formula; space group; case; method; result
FrBeCl3; C2/m, No. 12; -; r2SCAN+rVV10; "b-axis electron effective mass 0.37 mₑ; electron effective mass in a direction tilted 2 degrees from the a axis 0.38 mₑ; electron effective mass along a direction 2° from the reciprocal axis c* 0.40 mₑ"
CaLaCuSn; F-43m; 119Sn Mössbauer spectrum; r²SCAN; "δIS (Sn, rel. to CaSnO3 or SnO2) 1.98 mm/s; electric quadrupole splitting at the tin nucleus 0.00 mm/s"
Y12MgCo5; Immm, No. 71; -; r²SCAN; "average QTAIM atomic volume of Y 21.7 Å^3; average QTAIM atomic volume of Mg 39.3 Å^3; average QTAIM atomic volume of Co 28.6 Å^3"
NiAl on c-BN(110); -; -; r²SCAN; interfacial energy per unit area (γ_int) 3.84 J/m^2
Cu2FeBr6; C2/c, No. 15; -; r2SCAN+U+rVV10; copper site moment 0.31 μB
LaRh3Pt2; P6/mmm, No. 191; -; r²SCAN; "occupation n_5d per La atom 2.1; mean energy of the filled lanthanum 5d states measured from the Fermi level -2.76 eV; occupation n_4f per La atom 0.2; mean energy of the filled lanthanum 4f states measured from the Fermi level -1.94 eV; occupation n_4d per Rh atom 8.2; mean energy of the filled rhodium 4d states measured from the Fermi level -2.36 eV"
Bi2CmO4At; P4/mmm; -; r²SCAN; "E_above_hull 0.0 meV/atom; theoretical density 9.94 g/cm^3; total magnetization 0.00 μB per formula unit; heat of formation with spin-orbit effects included -1.796 eV per atom"
CsRbPtS2; Imm2, No. 44; -; r2SCAN+rVV10 shifted to the HSE06 gap; "refractive index along the a axis at 589 nm 2.77; refractive index for 589 nm light polarised parallel to the b-axis 2.36; refractive index at 589 nm for light polarized along c 2.10"
ordered Mg0.75Zn0.25O; Cm, No. 8; substitutional Co impurity at the Mg site (Co_Mg), crystallographic site 2a located at 0.25, 0, 0.92; r2SCAN with HSE06 band edges; "(2+/+) thermodynamic transition level below the conduction band edge 3.93 eV; (+/0) thermodynamic transition level above the valence band edge 1.96 eV; donor ionization energy (+/0) 2.36 eV"
ordered W0.5Mo0.5S2; Cmm2, No. 35; substitutional F impurity at the S site (F_S), 4e site (0, 0.12, 0.33); HSE; "(+/0) thermodynamic transition level above the valence band edge 0.65 eV; donor ionization energy (+/0) 0.89 eV"
Ge (germanium); -; C at a substitutional site paired with Bi at a substitutional site (C_Ge–Bi_Ge); HSE; "(+/0) thermodynamic transition level above the valence band edge 0.45 eV; donor ionization energy (+/0) 0.30 eV; acceptor ionization energy (0/-) 0.65 eV; (0/-) thermodynamic transition level below the conduction band edge 0.10 eV"
ordered Sn2Te2Se0.5S0.5; P2/m, No. 10; -; r2SCAN+rVV10; heat of formation -0.30 eV per atom
Mg2TaN3; C2/c, No. 15; -; r²SCAN; theoretical bandgap 2.00 eV
Na3TiP3O9N; P1, No. 1; -; r2SCAN+U; theoretical Eg^dir 1.94 eV
NaTaxSb1−xO3 (x = 0.75)/PbTiO3 interface grown on NaTa0.75Sb0.25O3(001); -; -; a dielectric-dependent hybrid + SOC; "valence-band edge of NaTa0.75Sb0.25O3 above that of PbTiO3 -1.801 eV; theoretical Eg(NaTa0.75Sb0.25O3) 4.882 eV; theoretical Eg(PbTiO3) 2.321 eV"
Na2BaO2; P-3m1, No. 164; -; r²SCAN; theoretical bandgap 3.42 eV